Calculated properties

Cs3K2AgSb2 (space group R-3m); HSE06; volume of the conventional unit cell (hexagonal axes, Z = 3) 1020 Å³
LiMgFeO3 (space group Imm2); r2SCAN; unit cell volume (12 atoms) 107.4 Å³
Cu5CsS3 (space group Pmma, No. 51); r²SCAN+rVV10; unit-cell volume 327.2 Å³; number of atoms in the cell 18
Tl2SnCl6 (space group Fm-3m); PBEsol; unit cell volume 963.9 Å³; number of formula units Z 4
Rb2Be(SO4)2·2H2O (space group P21/c, No. 14); r2SCAN; unit cell volume 996.4 Å³; number of formula units Z 4
MnFeCo2Ni4 (space group Pmm2); MEAM (force field); unit cell volume 90.21 Å³; number of formula units Z 1; volume per atom 11.28 Å³
B2 ruthenium aluminide (space group Pm-3m, No. 221); PBEsol; cell volume 26.35 Å³; number of atoms in the cell 2
rock-salt tin telluride; SCAN; volume of the unit cell 255.0 Å³; number of formula units Z 4; volume per atom 31.87 Å³
PdSr2BaBO2N (space group P4/nmm, No. 129); r²SCAN+rVV10; volume of the unit cell 270.6 Å³; number of atoms in the cell 16
ordered MgS0.5Se0.5 (space group P3m1, No. 156); SevenNet-l3i5 (machine-learned potential); cell volume (4 atoms) 99.97 Å³
Sn2In6IrO8 (space group Fm-3m, No. 225); PBE; conventional cell volume 1126 Å³; number of formula units Z 4
PbSn2Nb3Zr3 (space group P-62m, No. 189); PET-OMat-S (machine-learned potential); cell volume 195.7 Å³; number of atoms in the cell 9
In6N5P (space group Cm); PET-OMat-S (machine-learned potential); unit-cell volume 421.5 Å³; number of formula units Z 2
Co2RhLa6 (space group P-31m, No. 162); PET-OMat-S (machine-learned potential); unit cell volume 288.5 Å³; number of atoms in the cell 9
SnCu2BaGe (space group I4mm, No. 107); r2SCAN; unit cell volume 219.5 Å³; number of atoms in the cell 10
Pt2Zr2Ca (space group I4/mmm, No. 139); LDA; unit cell volume (Z = 2) 219.7 Å³